DFT results

Ru₄CN₂O (space group P2/m, No. 10) | GGA-PBEsol | unit cell volume 78.82 Å³ | number of formula units Z 1 | volume per atom 9.853 Å³
NbCr₄Al (space group F4̄3m, No. 216) | r2SCAN meta-GGA | conventional cell volume 315.1 Å³ | number of atoms in the cell 24
V₂MnGa (space group F4̄3m, No. 216) | GGA-PBE | unit cell volume 208.5 Å³ | number of formula units Z 4
NdMg₂Ni (space group Cmcm, No. 63) | r2SCAN meta-GGA | unit cell volume (16 atoms) 359.4 Å³
Ga6P2NAs3 (space group P31m) | PBE+D3 | volume of the unit cell 242.1 Å³ | number of formula units Z 1 | volume per atom 20.17 Å³
KBaAu₂Sb₂ (space group P3̄m1, No. 164) | r2SCAN+rVV10 | unit cell volume 186.5 Å³ | number of atoms in the cell 6
Y₂PdSb₂ (space group P6₃mc, No. 186) | r2SCAN meta-GGA | unit cell volume (Z = 2) 255.6 Å³ | volume per atom 25.56 Å³
C₂P₈S₈ (space group P1̄, No. 2) | r2SCAN+D4 | volume of the conventional unit cell 405.9 Å³ | number of formula units Z 1
CsTbS₂ (space group R3̄m, No. 166) | GGA-PBE | conventional cell volume (hexagonal axes) 356.5 Å³ | number of atoms in the cell 12
GeBr₂ (space group P6₃mc, No. 186) | r2SCAN+rVV10 | volume of the conventional unit cell 174.5 Å³ | number of formula units Z 2 | volume per atom 29.08 Å³
ordered BeTe₀.₅Se₀.₅ (space group P4̄m2, No. 115) | PET-OMAD-S+D3(BJ) (machine-learned potential) | unit cell volume (4 atoms) 75.08 Å³
1T-NiTe₂ | GGA-PBEsol | conventional cell volume (3 atoms) 65.40 Å³
HfTiN₂ (space group P6̄m2, No. 187) | PET-OMAD-S (machine-learned potential) | volume of the unit cell 41.37 Å³ | number of formula units Z 1
MnPb (space group P2₁3, No. 198) | PET-OMat-S (machine-learned potential) | unit cell volume 171.0 Å³ | number of formula units Z 4 | volume per atom 21.38 Å³
Ca₄InAuN₂ (space group Amm2, No. 38) | PET-OMAD-S (machine-learned potential) | cell volume (16 atoms) 324.6 Å³ | volume per atom 20.29 Å³
MoSbO₅ (space group P2₁/c, No. 14) | r2SCAN+U | cell volume V 350.3 Å³ | number of formula units Z 4 | volume per atom 12.51 Å³
Ge₃Sn₄Si (space group Cm, No. 8) | GFN1-xTB (tight binding) | unit-cell volume 467.5 Å³ | number of formula units Z 2 | volume per atom 29.22 Å³
Ag₂HgIn₂S₅ (space group P3m1, No. 156) | PBE+D3(BJ) | volume of the unit cell 515.7 Å³ | number of atoms in the cell 20
Ru₄NiAl₅ (space group C2/m, No. 12) | PET-MAD-S 1.6 (machine-learned potential) | conventional cell volume 259.5 Å³ | number of formula units Z 2 | volume per atom 12.97 Å³
Ba3ZrO5 (space group C2/c) | r2SCAN meta-GGA | unit cell volume (36 atoms) 652.0 Å³ | volume per atom 18.11 Å³
Mg₂Zr₃O₈ (space group C2/m, No. 12) | SevenNet-l3i5 (machine-learned potential) | conventional cell volume 347.6 Å³ | number of formula units Z 2 | volume per atom 13.37 Å³
Sm₂Ti₂O₅S₂ (space group I4/mmm, No. 139) | r2SCAN+rVV10 | unit cell volume (22 atoms) 334.8 Å³
Sr₄NiS₆ (space group R3̄c, No. 167) | HSE06 hybrid DFT | cell volume V (hexagonal axes) 1568 Å³ | number of atoms in the cell 66 | volume per atom 23.75 Å³
In₂SbSe₅ (space group P3̄m1, No. 164) | r2SCAN+rVV10 | conventional cell volume 443.5 Å³ | number of formula units Z 2 | volume per atom 27.72 Å³